Computed values

Calculations on NiTaO3 in P-1 with a learned potential, harmonic, at constant volume, without any electrons' part, on a structure that the potential relaxed and DFT didn't yield a harmonic vibrational heat capacity at T = 298 K using a machine-learning force field (MLFF) of 96.5 J/(mol K). Calculations on Ca18Mg5PtO24 in P-1 with r2SCAN, harmonic, at constant volume yield a harmonic heat capacity C_V at 298 K (r2SCAN) of 989 J/(mol K). With r²SCAN, we obtain for BaRhGa6 in P4/mmm a distance to the convex hull of 33 meV/atom, a cohesive energy E_c of 3.57 eV atom⁻¹, a Fermi-level density of states of 0.37 per eV per atom, a Sommerfeld constant without mass enhancement of 6.96 mJ/(mol K²) and a ρ of 6.88 g/cm3. With r²SCAN, we obtain for CeCuPH in P-3m1 a distance to the convex hull of 0.0 meV/atom, a cohesive energy E_c of 4.36 eV atom⁻¹, a Fermi-level density of states of 0.29 per eV per atom, a Sommerfeld constant without mass enhancement of 2.68 mJ/(mol K²) and a ρ of 6.41 g/cm3. With r²SCAN, we obtain for NiCuBi2 in P-3m1 a distance to the convex hull of 59 meV/atom, a cohesive energy E_c of 3.22 eV atom⁻¹, a Fermi-level density of states of 0.39 per eV per atom, a Sommerfeld constant without mass enhancement of 3.64 mJ/(mol K²), a ρ of 11.05 g/cm3 and a SOC-corrected formation energy of 0.107 eV atom⁻¹. Calculations on MgFe4P12O36 in P1 with r2SCAN+U yield a distance to the convex hull of 24 meV/atom, a Fermi-level density of states of 0.27 per eV per atom, a Sommerfeld constant without mass enhancement of 33.9 mJ/(mol K²) and a ρ of 3.18 g/cm3. With r2SCAN+U, we obtain for Ni7(PO4)6 in P-1 a distance to the convex hull of 86 meV/atom, a Fermi-level density of states of 0.26 per eV per atom, a Sommerfeld constant without mass enhancement of 22.2 mJ/(mol K²) and a ρ of 4.14 g/cm3. Calculations on Pt2Al3 in P-3m1 with r²SCAN yield a lowest zone-centre optic mode frequency (negative when imaginary) of 113.2 1/cm, an orientation-averaged linear thermal expansion coefficient α_L(300 K) of 8.780 10⁻⁶/K, a Grüneisen constant γ at 300 K of 1.901, a heat capacity at constant pressure (300 K) of 114.95 J/(mol K) and an entropy at 298.15 K of 146.30 J/(mol K). Calculations on FePd2Pt2 in I4/mmm with r²SCAN yield a distance to the convex hull of 8 meV/atom, a cohesive energy E_c of 5.05 eV atom⁻¹, a Fermi-level density of states of 0.81 per eV per atom, a Sommerfeld constant without mass enhancement of 9.55 mJ/(mol K²), a ρ of 14.98 g/cm3 and a SOC-corrected formation energy of -0.198 eV atom⁻¹. Calculations on a 2D form of Hf2VS4Se2 in C2/m (1 layer) with PBEsol+DMFT yield a Sommerfeld coefficient γ of 40.707 mJ/(mol K²). With r²SCAN, we obtain for CaLa2Ni2Pt7 in R-3m a distance to the convex hull of 47 meV/atom, a cohesive energy E_c of 5.78 eV atom⁻¹, a Fermi-level density of states of 0.49 per eV per atom, a Sommerfeld constant without mass enhancement of 13.9 mJ/(mol K²), a ρ of 13.63 g/cm3 and a SOC-corrected formation energy of -0.843 eV atom⁻¹. Calculations on Ba2Au3Bi5 in Ibam with r2SCAN+rVV10 yield a distance to the convex hull of 74 meV/atom, a cohesive energy E_c of 3.35 eV atom⁻¹, a Fermi-level density of states of 0.47 per eV per atom, a Sommerfeld constant without mass enhancement of 11.1 mJ/(mol K²), a ρ of 10.31 g/cm3 and a SOC-corrected formation energy of -0.477 eV atom⁻¹. With r2SCAN+rVV10, we obtain for AgIn3As2Te2 in P-4m2 a distance to the convex hull of 10 meV/atom, a cohesive energy E_c of 3.11 eV atom⁻¹, a Fermi-level density of states of 0.002 per eV per atom, a Sommerfeld constant without mass enhancement of 0.032 mJ/(mol K²), a ρ of 5.80 g/cm3 and a SOC-corrected formation energy of -0.331 eV atom⁻¹. Calculations on HfZr5C5 in C2/m with r²SCAN yield a distance to the convex hull of 51 meV/atom, a cohesive energy E_c of 7.56 eV atom⁻¹, a Fermi-level density of states of 0.32 per eV per atom, a Sommerfeld constant without mass enhancement of 8.4 mJ/(mol K²), a ρ of 7.41 g/cm3 and a SOC-corrected formation energy of -0.936 eV atom⁻¹. Calculations on Sc2InS4 in C2/m with first-order quasi-harmonic phonons in HSE06 (with r2SCAN's k-mesh correction) yield a HSE06 direction-averaged linear CTE at 300 K of 8.3 10⁻⁶/K, a mean linear thermal expansion coefficient from 300 to 1000 K calculated with HSE06 of 9.0 10⁻⁶/K, a thermodynamic Grüneisen parameter at 300 K calculated with the HSE06 hybrid functional of 0.45, a thermal pressure coefficient γ_V at 300 K calculated with HSE06 of 0.71 MPa/K, a Reuss bound on the bulk modulus at 300 K calculated with the HSE06 hybrid functional of 28.4 GPa and a specific heat at constant pressure at 300 K calculated with HSE06 of 158.9 J/(mol K). With PET-OMAD-S (machine-learned potential), we obtain for RuPdSi in F-43m a lowest zone-centre optic mode frequency (negative when imaginary) of 218.8 1/cm, an orientation-averaged linear thermal expansion coefficient α_L(300 K) of 9.996 10⁻⁶/K, a Grüneisen constant γ at 300 K of 2.519, a heat capacity at constant pressure (300 K) of 68.58 J/(mol K) and an entropy at 298.15 K of 82.32 J/(mol K). Calculations on Zr3Co3Zn in Cmcm with r²SCAN yield a distance to the convex hull of 82 meV/atom, a cohesive energy E_c of 4.91 eV atom⁻¹, a Fermi-level density of states of 0.62 per eV per atom, a Sommerfeld constant without mass enhancement of 10.15 mJ/(mol K²) and a ρ of 7.76 g/cm3. With r2SCAN+rVV10, we obtain for Eu3GaP3 in Cmce a distance to the convex hull of 0.0 meV/atom, a cohesive energy E_c of 4.22 eV atom⁻¹, a Fermi-level density of states of 0.40 per eV per atom, a Sommerfeld constant without mass enhancement of 6.58 mJ/(mol K²) and a ρ of 6.05 g/cm3. With r²SCAN, we obtain for Ag3Se2 in P-42_1m a distance to the convex hull of 50 meV/atom, a cohesive energy E_c of 2.81 eV atom⁻¹, a Fermi-level density of states of 0.92 per eV per atom, a Sommerfeld constant without mass enhancement of 10.85 mJ/(mol K²) and a ρ of 6.94 g/cm3. With r²SCAN, we obtain for ordered Ba0.625Sr0.25Ca0.125 in Pmc2_1 a distance to the convex hull of 25 meV/atom, a cohesive energy E_c of 1.98 eV atom⁻¹, a Fermi-level density of states of 1.03 per eV per atom, a Sommerfeld constant without mass enhancement of 2.42 mJ/(mol K²) and a ρ of 3.05 g/cm3. Calculations on TaV3Se8 in P-6m2 with r2SCAN+rVV10 yield a distance to the convex hull of 29 meV/atom, a cohesive energy E_c of 4.60 eV atom⁻¹, a Fermi-level density of states of 0.15 per eV per atom, a Sommerfeld constant without mass enhancement of 4.2 mJ/(mol K²), a ρ of 6.37 g/cm3 and a SOC-corrected formation energy of -0.866 eV atom⁻¹. With r²SCAN, we obtain for Y4Co3C5 in C2/m a distance to the convex hull of 57 meV/atom, a cohesive energy E_c of 6.06 eV atom⁻¹, a Fermi-level density of states of 0.33 per eV per atom, a Sommerfeld constant without mass enhancement of 9.4 mJ/(mol K²) and a ρ of 5.57 g/cm3. Calculations on YCoAs2 in P4/nmm with r²SCAN yield a distance to the convex hull of 130 meV/atom, a cohesive energy E_c of 4.53 eV atom⁻¹, a Fermi-level density of states of 0.53 per eV per atom, a Sommerfeld constant without mass enhancement of 5.00 mJ/(mol K²) and a ρ of 6.80 g/cm3. Calculations on SrAuNi4 in P-6m2 with PBEsol+DMFT yield a Sommerfeld coefficient γ of 75.66 mJ/(mol K²). With r²SCAN, we obtain for Mg7Ag in I4/mmm a distance to the convex hull of 48 meV/atom, a cohesive energy E_c of 1.88 eV atom⁻¹, a Fermi-level density of states of 0.39 per eV per atom, a Sommerfeld constant without mass enhancement of 7.44 mJ/(mol K²) and a ρ of 2.71 g/cm3. With PBEsol+DMFT, we obtain for a (110)-oriented Ti2CoCu surface in P4mm (6.4 Å film) a Sommerfeld coefficient γ of 15.204 mJ/(mol K²). Calculations on LiSmSn2 in Cmcm with r²SCAN (remark: 4f levels left out) yield a distance to the convex hull of 53 meV/atom, a Fermi-level density of states of 0.27 per eV per atom, a Sommerfeld constant without mass enhancement of 2.52 mJ/(mol K²), a ρ of 6.89 g/cm3 and a SOC-corrected formation energy of -0.598 eV atom⁻¹. With r²SCAN, we obtain for Pt14CuIn in Amm2 a distance to the convex hull of 53 meV/atom, a cohesive energy E_c of 5.46 eV atom⁻¹, a Fermi-level density of states of 1.30 per eV per atom, a Sommerfeld constant without mass enhancement of 49.0 mJ/(mol K²), a ρ of 19.68 g/cm3 and a SOC-corrected formation energy of -0.090 eV atom⁻¹. With r2SCAN, harmonic, at constant volume, we obtain for Ga2AlN3 in Imm2 a harmonic heat capacity C_V at 298 K (r2SCAN) of 99.6 J/(mol K). With PBEsol+DMFT, we obtain for InRuNi2C in P4/mmm a Sommerfeld coefficient γ of 6.935 mJ/(mol K²). Calculations on MoGeO2 in P3m1 with PBEsol+DMFT yield a Sommerfeld coefficient γ of 3.948 mJ/(mol K²). Calculations on FeSi2 in Fm-3m with PBEsol+DMFT yield a Sommerfeld coefficient γ of 9.273 mJ/(mol K²).